## Sc3Rh2Al9 in Immm
r2SCAN results
closest Rh–Al contact distance: 2.53 Å
shortest Al–Al distance: 2.55 Å
closest Sc–Rh contact distance: 2.94 Å
closest Sc–Al contact distance: 2.98 Å

## strontium metaborate in Cccm
HSE06 results
calculated VBM–CBM gap: 6.8 eV